According to TM, molybdenum chromium aluminum carbide (MoCr3Al2C2) (P3m1, no. 156) has a unit cell volume (8 atoms) of 91.47 Å³. At the BEEF-vdW level, beryllium magnesium zinc telluride (BeMgZn2Te4) (P-42m, no. 111) shows a unit cell volume of 234.9 Å³ and a number of atoms in the cell of 8. At the HSE06 level, BiSb5Te8 (Immm, no. 71) shows a cell volume (28 atoms) of 937.8 Å³. At the r2SCAN level, the Mn-Co compound Mn5Co (P-62m, no. 189) shows a cell volume of 61.75 Å³ and a number of atoms in the cell of 6. According to r²SCANh, Si2P2Se (Imm2, no. 44) has a volume of the unit cell of 212.1 Å³ and a number of atoms in the cell of 10. At the PW91 level, the Ag-Cu-In compound AgCu2In (P3m1, no. 156) shows a unit cell volume (Z = 3) of 192.9 Å³. According to r²SCAN+U+rVV10, Li2Mn2Si2O7 (Ama2, no. 40) has a unit cell volume of 601.6 Å³ and a number of atoms in the cell of 52. At the PET-MAD-S 1.6 (machine-learned potential) level, zinc molybdenum nitride (ZnMoN2) (P6_3/mmc, no. 194) shows a conventional cell volume (8 atoms) of 77.80 Å³. At the LDA level, LiSbS (P2_1/m, no. 11) shows a unit cell volume (6 atoms) of 131.2 Å³. At the r²SCAN+rVV10 level, the Ba-Sr-Ir compound BaSr3Ir (Cmc2_1, no. 36) shows a conventional cell volume of 911.0 Å³, a number of atoms in the cell of 20 and a volume per atom of 45.55 Å³. At the PBE level, O3-KCrS2 shows a unit-cell volume (hexagonal axes) of 247.8 Å³ and a number of formula units Z of 3. At the SevenNet-l3i5 (machine-learned potential) level, ScSb2O4Cl (P4/mmm, no. 123) shows a cell volume (8 atoms) of 121.6 Å³. At the r2SCAN level, NaFeN (P42/mmc) shows a unit cell volume of 84.12 Å³, a number of formula units Z of 2 and a volume per atom of 14.02 Å³. According to r2SCAN, NaSrNiH6 (F-43m) has a cell volume V of 377.3 Å³, a number of atoms in the cell of 36 and a volume per atom of 10.48 Å³. According to PET-OMat-S (machine-learned potential), Rb (Im-3m) has a cell volume (2 atoms) of 180.4 Å³ and a volume per atom of 90.21 Å³. According to LDA, A15 Zr3Sn has a cell volume (8 atoms) of 169.3 Å³.